Task: estimate the DFT-r2SCAN result for amorphous Zr₆₂Si₃₈ (remark: a learned potential made the glass).
Answer: DOS(EF) 0.66 per eV per atom and bare band specific-heat coefficient γb 1.9 ×10⁻⁴ k_B/K per atom

Q: What does DFT-r2SCAN give for amorphous Zr80Cu20 (remark: a learned potential made the glass)?
A: The DOS(EF) is 1 per eV per atom and the bare band specific-heat coefficient γb is 2.9 ×10⁻⁴ k_B/K per atom.

Q: What does DFT-r2SCAN give for amorphous Ta₄₉Ti₃₄B₁₇ (remark: a learned potential made the glass)?
A: The DOS(EF) is 0.83 per eV per atom and the bare band specific-heat coefficient γb is 2.3 ×10⁻⁴ k_B/K per atom.

Q: What does DFT-r2SCAN give for Tb₃Al in Pm3̄m, #221?
A: The Fermi-level density of states is 0.96 per eV per atom, the bare linear specific-heat coefficient γb is 9.08 mJ/(mol K²), the volumetric mass density is 7.77 g/cm^3 and the net magnetic moment excluding 4f moments is 0.72 μB per formula unit.

Task: estimate the DFT-r2SCAN result for amorphous W₅₄Ta₃₈Ir₈ (remark: a learned potential made the glass; some cells are partly ordered).
Answer: DOS(EF) 0.72 per eV per atom and bare band specific-heat coefficient γb 2.0 ×10⁻⁴ k_B/K per atom

Task: estimate the DFT-r2SCAN result for amorphous Mo₄₉Al₂₂Si₂₉ (remark: a learned potential made the glass).
Answer: DOS(EF) 0.52 per eV per atom and bare band specific-heat coefficient γb 1.4 ×10⁻⁴ k_B/K per atom

Q: What does DFT-r2SCAN give for amorphous Zr₅₁Ti₁₆Si₂₈P₅ (remark: a learned potential made the glass)?
A: The DOS(EF) is 0.78 per eV per atom and the bare band specific-heat coefficient γb is 2.2 ×10⁻⁴ k_B/K per atom.

Task: estimate the r²SCAN+rVV10 result for Er₆CoTe₂ in Amm2, #38.
Answer: Fermi-level density of states 0.85 per eV per atom, bare linear specific-heat coefficient γb 18.00 mJ/(mol K²), volumetric mass density 9.70 g/cm^3 and net magnetic moment excluding 4f moments 0.00 μB per formula unit

Q: What does DFT-r2SCAN give for amorphous W₅₀Zr₅₀ (remark: a learned potential made the glass)?
A: The DOS(EF) is 0.87 per eV per atom and the bare band specific-heat coefficient γb is 2.5 ×10⁻⁴ k_B/K per atom.

Q: What does DFT-r2SCAN give for amorphous Mo₅₀Nb₃₂Ni₁₈ (remark: a learned potential made the glass; some cells are partly ordered)?
A: The DOS(EF) is 0.88 per eV per atom and the bare band specific-heat coefficient γb is 2.5 ×10⁻⁴ k_B/K per atom.

Task: estimate the DFT-r2SCAN result for amorphous Mo59Nb25Ti16 (remark: a learned potential made the glass; some cells are partly ordered).
Answer: DOS(EF) 0.92 per eV per atom and bare band specific-heat coefficient γb 2.6 ×10⁻⁴ k_B/K per atom

Q: What does DFT-r2SCAN give for amorphous Ni₆₆W₃₄ (remark: a learned potential made the glass; some cells are partly ordered)?
A: The DOS(EF) is 0.90 per eV per atom and the bare band specific-heat coefficient γb is 2.5 ×10⁻⁴ k_B/K per atom.